Calculated properties

Crystal & Space group & Functional & Result \\
\hline
AuCu4Sb & F-43m & HSEsol & cell volume V (24 atoms) 339.6 Å³ \\
Pd5Ag & Cmmm & DFT-r2SCAN & conventional cell volume (Z = 2) 183.2 Å³ \\
HfRu$_2$Sb & P4/mmm, no. 123 & MS2 & conventional cell volume (Z = 1) 65.20 Å³ \\
SrPd$_2$P$_4$ & I4/mmm, no. 139 & PET-OMAD-S (machine-learned potential) & volume of the conventional unit cell (14 atoms) 266.2 Å³ \\
Zr$_3$SeS$_5$ & R3, no. 146 & PET-OMAD-S+D3(BJ) (machine-learned potential) & unit-cell volume (hexagonal axes) 562.7 Å³; number of atoms in the cell 27 \\
Cs$_2$YbBr$_3$Cl & Immm, no. 71 & PET-OMat-S (machine-learned potential) & conventional cell volume 546.8 Å³; number of formula units Z 2 \\
Sc2O2ClBr & P4mm & DFT-HSE06 & unit-cell volume 111.9 Å³; number of formula units Z 1 \\
Mg$_2$Ni$_2$H & P4/mmm, no. 123 & DFT-PBE & cell volume V 59.70 Å³; number of formula units Z 1 \\
Nb$_2$V$_3$Si & P6$_3$/mmc, no. 194 & DFT-r2SCAN & cell volume V 175.8 Å³; number of formula units Z 2 \\
MgGaBO4 & Imma & DFT-r2SCAN & conventional cell volume 231.3 Å³; number of formula units Z 4 \\
GeSe$_2$ & Fdd2, no. 43 & PET-MAD-S 1.6+D3(BJ) (machine-learned potential) & cell volume (Z = 8) 646.2 Å³; volume per atom 26.92 Å³ \\
Ti$_3$Nb$_3$Sn$_2$ & R32, no. 155 & DFT-r2SCAN & unit cell volume (hexagonal axes) 439.4 Å³; number of atoms in the cell 24; volume per atom 18.31 Å³ \\
MoMnB2 & I41md & SevenNet-0 (machine-learned potential) & conventional cell volume (16 atoms) 150.6 Å³ \\
Sc$_3$BiTe$_2$ & I4/mmm, no. 139 & DFT-r2SCAN & volume of the conventional unit cell 312.6 Å³; number of atoms in the cell 12 \\
GaAl$_3$PAs$_3$ & Cm, no. 8 & WC & unit cell volume 357.1 Å³; number of atoms in the cell 16; volume per atom 22.32 Å³ \\
Ag$_2$HfSSe$_2$ & C2/m, no. 12 & OFR2 & volume of the unit cell 538.2 Å³; number of formula units Z 4; volume per atom 22.43 Å³ \\